Calculated properties

- RbAuH4 [C2/c]: r²SCAN electron effective mass 0.66 m_e